Rb₂NaMn₃F₁₂ [P1̄, No. 2]
functional: r2SCAN+U
hole effective density of states (Nv) at 300 K: 3e+20 cm⁻³
ΔE to next VB (same spin): 0.00 eV
depth of the opposite-spin valence-band top below the VBM: 2.36 eV

MgRuIrAl [F-43m]
functional: r²SCAN
density of states within about 0.2 eV of the Fermi energy: 0.807 states/eV per atom
average Fermi velocity: 5.426 10⁵ m/s
isotropically averaged Drude plasma energy: 7.438 eV
(ρλ)_avg over directions: 5.897 10⁻¹⁶ Ω m²